DFT results

crystal & symmetry & method & result \\
\hline
Ta4SiSe8 & F-43m & r²SCAN & states at the Fermi level per eV per atom of its element (Ta 5d) 1.43; states at the Fermi level per eV per atom of its element (Si 3p) 0.47; states at the Fermi level per eV per atom of its element (Se 4p) 0.15 \\
orthorhombic ordered VW2.5Mo0.5 & Pbam & r²SCAN & states at the Fermi level per eV per atom of its element (V 3d) 0.42; states at the Fermi level per eV per atom of its element (W 5d) 0.25; states at the Fermi level per eV per atom of its element (Mo 4d) 0.29 \\
cubic MgPtYZn & F-43m & r²SCAN & states at the Fermi level per eV per atom of its element (Y 4d) 0.98; states at the Fermi level per eV per atom of its element (Pt 5d) 0.21; states at the Fermi level per eV per atom of its element (Zn 3d) 0.011 \\
hexagonal B2LuOs3 & P6/mmm & r²SCAN & states at the Fermi level per eV per atom of its element (Lu 5d) 0.15; states at the Fermi level per eV per atom of its element (Lu 4f) 0.006; states at the Fermi level per eV per atom of its element (Os 5d) 0.74; states at the Fermi level per eV per atom of its element (B 2p) 0.10 \\
rhombohedral Ni9Sc2Y & R-3m & r²SCAN & states at the Fermi level per eV per atom of its element (Y 4d) 0.49; states at the Fermi level per eV per atom of its element (Sc 3d) 0.48; states at the Fermi level per eV per atom of its element (Ni 3d) 0.76 \\
hexagonal molybdenum mononitride & P6_3/mmc & r²SCAN & states at the Fermi level per eV per atom of its element (Mo 4d) 0.58; states at the Fermi level per eV per atom of its element (N 2p) 0.085 \\
orthorhombic Ag3CuSr2 & Fmmm & r²SCAN & states at the Fermi level per eV per atom of its element (Sr 4d) 0.42; states at the Fermi level per eV per atom of its element (Cu 3d) 0.051; states at the Fermi level per eV per atom of its element (Ag 4d) 0.026 \\
orthorhombic AuSc2Zn3 & Fmmm & r²SCAN & states at the Fermi level per eV per atom of its element (Sc 3d) 0.85; states at the Fermi level per eV per atom of its element (Au 5d) 0.062; states at the Fermi level per eV per atom of its element (Zn 3d) 0.010 \\
V3Ru3Ir2 & Pmmm & r²SCAN & states at the Fermi level per eV per atom of its element (V 3d) 0.97; states at the Fermi level per eV per atom of its element (Ru 4d) 0.79; states at the Fermi level per eV per atom of its element (Ir 5d) 0.57 \\
orthorhombic GeNiP & Pmn2_1 & r²SCAN & states at the Fermi level per eV per atom of its element (Ni 3d) 0.16; states at the Fermi level per eV per atom of its element (Ge 4s) 0.017; states at the Fermi level per eV per atom of its element (Ge 4p) 0.11; states at the Fermi level per eV per atom of its element (P 3p) 0.14 \\
monoclinic ordered Sr0.5Ca1.5Pd & C2/m & r2SCAN+rVV10 & states at the Fermi level per eV per atom of its element (Sr 4d) 0.49; states at the Fermi level per eV per atom of its element (Ca 3d) 0.37; states at the Fermi level per eV per atom of its element (Pd 4d) 0.077 \\
tetragonal CuFeGa2Hf2Ir2 & P-4m2 & r²SCAN & states at the Fermi level per eV per atom of its element (Hf 5d) 0.36; states at the Fermi level per eV per atom of its element (Fe 3d) 1.29; states at the Fermi level per eV per atom of its element (Ir 5d) 0.42; states at the Fermi level per eV per atom of its element (Cu 3d) 0.13; states at the Fermi level per eV per atom of its element (Ga 4s) 0.035; states at the Fermi level per eV per atom of its element (Ga 4p) 0.28 \\
tetragonal NiSb2Ti4 & I4/mcm & r²SCAN & states at the Fermi level per eV per atom of its element (Ti 3d) 0.73; states at the Fermi level per eV per atom of its element (Ni 3d) 0.33; states at the Fermi level per eV per atom of its element (Sb 5s) 0.005; states at the Fermi level per eV per atom of its element (Sb 5p) 0.071 \\
Sr3Bi4 & Cmcm & r2SCAN+rVV10 & states at the Fermi level per eV per atom of its element (Sr 4d) 0.16; states at the Fermi level per eV per atom of its element (Bi 6s) 0.022; states at the Fermi level per eV per atom of its element (Bi 6p) 0.31 \\
orthorhombic Ag2CuZn & Imm2 & r²SCAN & states at the Fermi level per eV per atom of its element (Cu 3d) 0.077; states at the Fermi level per eV per atom of its element (Ag 4d) 0.039; states at the Fermi level per eV per atom of its element (Zn 3d) 0.005 \\
CaPtSb & P-6m2 & r²SCAN & states at the Fermi level per eV per atom of its element (Ca 3d) 0.21; states at the Fermi level per eV per atom of its element (Pt 5d) 0.28; states at the Fermi level per eV per atom of its element (Sb 5s) 0.024; states at the Fermi level per eV per atom of its element (Sb 5p) 0.55 \\
monoclinic As4Zr7 & C2/m & r²SCAN & states at the Fermi level per eV per atom of its element (Zr 4d) 0.84; states at the Fermi level per eV per atom of its element (As 4s) 0.007; states at the Fermi level per eV per atom of its element (As 4p) 0.075 \\
monoclinic C3Ge3Mo2Nb4 & C2/c & r²SCAN & states at the Fermi level per eV per atom of its element (Nb 4d) 0.67; states at the Fermi level per eV per atom of its element (Mo 4d) 1.09; states at the Fermi level per eV per atom of its element (Ge 4s) 0.029; states at the Fermi level per eV per atom of its element (Ge 4p) 0.24; states at the Fermi level per eV per atom of its element (C 2p) 0.10 \\
orthorhombic Ag2Ca2Ga & Immm & r²SCAN & states at the Fermi level per eV per atom of its element (Ca 3d) 0.33; states at the Fermi level per eV per atom of its element (Ag 4d) 0.045; states at the Fermi level per eV per atom of its element (Ga 4s) 0.030; states at the Fermi level per eV per atom of its element (Ga 4p) 0.76 \\
orthorhombic GaMoNb3 & Imma & r²SCAN & states at the Fermi level per eV per atom of its element (Nb 4d) 0.63; states at the Fermi level per eV per atom of its element (Mo 4d) 0.48; states at the Fermi level per eV per atom of its element (Ga 4s) 0.014; states at the Fermi level per eV per atom of its element (Ga 4p) 0.22 \\
tetragonal Cu4SrZn8 & I4/mmm & r²SCAN & states at the Fermi level per eV per atom of its element (Sr 4d) 1.10; states at the Fermi level per eV per atom of its element (Cu 3d) 0.12; states at the Fermi level per eV per atom of its element (Zn 3d) 0.008 \\
tetragonal Au5GeMg & P4/mmm & r²SCAN & states at the Fermi level per eV per atom of its element (Au 5d) 0.097; states at the Fermi level per eV per atom of its element (Ge 4s) 0.12; states at the Fermi level per eV per atom of its element (Ge 4p) 0.45 \\
monoclinic Ga3InLa3 & C2/m & r²SCAN & states at the Fermi level per eV per atom of its element (La 5d) 0.79; states at the Fermi level per eV per atom of its element (La 4f) 0.065; states at the Fermi level per eV per atom of its element (In 5s) 0.018; states at the Fermi level per eV per atom of its element (In 5p) 0.17; states at the Fermi level per eV per atom of its element (Ga 4s) 0.017; states at the Fermi level per eV per atom of its element (Ga 4p) 0.27 \\
monoclinic Au2CuTi2 & C2/m & r²SCAN & states at the Fermi level per eV per atom of its element (Ti 3d) 0.96; states at the Fermi level per eV per atom of its element (Cu 3d) 0.060; states at the Fermi level per eV per atom of its element (Au 5d) 0.070 \\